| crystal | symmetry | theory | result |
|---|---|---|---|
| Ti4C | R-3m | DFT-r2SCAN | cell volume V (hexagonal axes, Z = 3) 224.2 Å³ |
| ScPd6In2 | P-62m | DFT-PBEsol | unit cell volume (Z = 1) 146.0 Å³ |
| Y2TiRh4Ge3 | P-4m2 | DFT-r2SCAN | unit-cell volume 176.4 Å³; number of formula units Z 1 |
| Bi2Te3 | Pnma | DFT (LDA) | volume of the unit cell 669.7 Å³; number of atoms in the cell 20 |
| PbBeB2O5 | P21/c | DFT-r2SCAN | unit cell volume 368.6 Å³; number of atoms in the cell 36 |
| Sr2RuTaO6 | P4/mmm | MACE-MPA-0 (machine-learned potential) | unit cell volume (10 atoms) 132.9 Å³ |
| CuAl2O4 | I41/amd | r2SCAN+U | cell volume V (28 atoms) 261.5 Å³ |
| RuRh3In4 | R3 | r2SCAN+rVV10 | conventional cell volume (hexagonal axes, Z = 3) 404.9 Å³; volume per atom 16.87 Å³ |
| Sr2ScNbO6 | R-3 | SevenNet-0+D3(BJ) (machine-learned potential) | cell volume V (hexagonal axes, 30 atoms) 398.2 Å³; volume per atom 13.27 Å³ |
| KSiHS | Pnma | r2SCAN+rVV10 | cell volume (16 atoms) 346.9 Å³ |
| Ti2ZrRuN4 | P-6m2 | MS-PBEl | unit cell volume (8 atoms) 84.45 Å³ |
| K4WO4Te | P3m1 | r2SCAN+rVV10 | volume of the unit cell (Z = 1) 245.9 Å³ |